DFT results

ZnInGaSe4 (I-4), gap: own, wavelength: 589, thickness: 500 | r2SCAN with independent particles and r2SCANh's gap, at 589 nm | refractive index at 589 nm, if that lies below the direct gap 2.81 | birefringence at 589 nm, if that lies below the direct gap 0.049
Ba3Ga4O9 (P-1), gap: HSE06, wavelength: 589, thickness: 500 | r2SCAN with independent particles and HSE06's gap, at 589 nm | refractive index at 589 nm, if that lies below the direct gap 1.788 | birefringence at 589 nm, if that lies below the direct gap 0.024